DyMgPd in P-62m | r2SCAN | energy above the ground-state hull 0.0 meV/atom | density of states at the Fermi level 0.80 per eV per atom | band-structure Sommerfeld coefficient γ_band 5.64 mJ/(mol K²) | volumetric mass density 7.59 g/cm^3
MnFe4SiB2 in I4/mcm | r2SCAN | energy above the ground-state hull 31 meV/atom | E_coh 5.15 eV per atom | density of states at the Fermi level 0.49 per eV per atom | band-structure Sommerfeld coefficient γ_band 9.20 mJ/(mol K²) | volumetric mass density 6.90 g/cm^3
CaYRhGe2 in C2/m | r2SCAN | energy above the ground-state hull 7 meV/atom | E_coh 4.81 eV per atom | density of states at the Fermi level 0.41 per eV per atom | band-structure Sommerfeld coefficient γ_band 4.85 mJ/(mol K²) | volumetric mass density 5.95 g/cm^3
Y5As4S in I4/m | r2SCAN | energy above the ground-state hull 0.0 meV/atom | E_coh 5.45 eV per atom | density of states at the Fermi level 0.19 per eV per atom | band-structure Sommerfeld coefficient γ_band 4.4 mJ/(mol K²) | volumetric mass density 5.37 g/cm^3
CuPdPtRh in P4mm | r2SCAN | energy above the ground-state hull 45 meV/atom | E_coh 4.83 eV per atom | density of states at the Fermi level 0.60 per eV per atom | band-structure Sommerfeld coefficient γ_band 5.68 mJ/(mol K²) | volumetric mass density 13.88 g/cm^3 | DFT+SOC formation energy -0.048 eV per atom
SbSc₈ in I4/mmm | r2SCAN | energy above the ground-state hull 96 meV/atom | E_coh 4.07 eV per atom | density of states at the Fermi level 1.13 per eV per atom | band-structure Sommerfeld coefficient γ_band 23.94 mJ/(mol K²) | volumetric mass density 3.70 g/cm^3 | DFT+SOC formation energy -0.203 eV per atom
Co₂IrNb in Ama2 | r2SCAN | energy above the ground-state hull 44 meV/atom | E_coh 6.00 eV per atom | density of states at the Fermi level 0.55 per eV per atom | band-structure Sommerfeld coefficient γ_band 5.20 mJ/(mol K²) | volumetric mass density 12.63 g/cm^3 | DFT+SOC formation energy -0.254 eV per atom
V in Pm-3n | r2SCAN | energy above the ground-state hull 41 meV/atom | E_coh 4.63 eV per atom | density of states at the Fermi level 0.75 per eV per atom | band-structure Sommerfeld coefficient γ_band 1.78 mJ/(mol K²) | volumetric mass density 6.26 g/cm^3; vs experimental value: V (Im-3m): cohesive energy = 5.3 eV per atom (0 K), Sommerfeld coefficient = 9.26 mJ/(mol K²) (low-temperature calorimetry), density = 5.98 g/cm³ (single crystal, 298 K, X-ray diffraction)
B₃EuNiO₇ in Cmme | r²SCAN+U | energy above the ground-state hull 0.0 meV/atom | density of states at the Fermi level 0.22 per eV per atom | band-structure Sommerfeld coefficient γ_band 6.1 mJ/(mol K²) | volumetric mass density 5.55 g/cm^3
Pt₅Sn in C2/m | r2SCAN | energy above the ground-state hull 36 meV/atom | E_coh 5.50 eV per atom | density of states at the Fermi level 0.81 per eV per atom | band-structure Sommerfeld coefficient γ_band 11.46 mJ/(mol K²) | volumetric mass density 18.96 g/cm^3 | DFT+SOC formation energy -0.198 eV per atom
NSn₂Ti₆ in P-3m1 | r2SCAN | energy above the ground-state hull 0.0 meV/atom | E_coh 5.15 eV per atom | density of states at the Fermi level 0.66 per eV per atom | band-structure Sommerfeld coefficient γ_band 13.95 mJ/(mol K²) | volumetric mass density 6.15 g/cm^3 | DFT+SOC formation energy -0.767 eV per atom
Al₅Zn₇ in C2/m | r2SCAN | energy above the ground-state hull 101 meV/atom | E_coh 2.25 eV per atom | density of states at the Fermi level 0.31 per eV per atom | band-structure Sommerfeld coefficient γ_band 8.6 mJ/(mol K²) | volumetric mass density 5.14 g/cm^3
Co₃Ga₅Sc₂ in Ibam | r2SCAN | energy above the ground-state hull 47 meV/atom | E_coh 4.06 eV per atom | density of states at the Fermi level 0.35 per eV per atom | band-structure Sommerfeld coefficient γ_band 8.2 mJ/(mol K²) | volumetric mass density 6.84 g/cm^3
Al₂Au₄Zn in Pbam | r2SCAN | energy above the ground-state hull 49 meV/atom | E_coh 3.47 eV per atom | density of states at the Fermi level 0.24 per eV per atom | band-structure Sommerfeld coefficient γ_band 3.99 mJ/(mol K²) | volumetric mass density 12.13 g/cm^3 | DFT+SOC formation energy -0.297 eV per atom
anilite Cu₇S₄ | r2SCAN | energy above the ground-state hull 6 meV/atom | E_coh 3.79 eV per atom | density of states at the Fermi level 0.39 per eV per atom | band-structure Sommerfeld coefficient γ_band 10.1 mJ/(mol K²) | volumetric mass density 5.70 g/cm^3; vs experimental value: density = 5.68 g/cm³ (anilite, calculated from X-ray cell)
CsCu₃F₁₂K₄ in Im-3 | r2SCAN | energy above the ground-state hull 107 meV/atom | E_coh 3.70 eV per atom | density of states at the Fermi level 0.75 per eV per atom | band-structure Sommerfeld coefficient γ_band 35.4 mJ/(mol K²) | volumetric mass density 3.33 g/cm^3